Computed values

scandium polonide (ScPo) [P6_3/mmc] / PBEsol+SOC (remark: doubtful) / Fermi-surface average of vF: 2.776 10⁵ m/s
AgInSeTe [R3m], -2.4% biaxial strain in the (0001) plane / PBEsol (remark: doubtful) / Fermi-surface average of vF: 3.536 10⁵ m/s
SrZrAu2 [P4/mmm], at the lattice parameters of SrZrPd2 / r²SCAN (remark: doubtful) / Fermi-surface average of vF: 3.567 10⁵ m/s
PdAg3 [I4/mmm] / PBEsol (remark: doubtful) / Fermi-surface average of vF: 10.23 10⁵ m/s
Au2PdZn [P4/mmm] / PBEsol (remark: doubtful) / Fermi-surface average of vF: 8.358 10⁵ m/s
GaMnRh2 [P4/mmm] / MVS (remark: doubtful) / Fermi-surface average of vF: 3.807 10⁵ m/s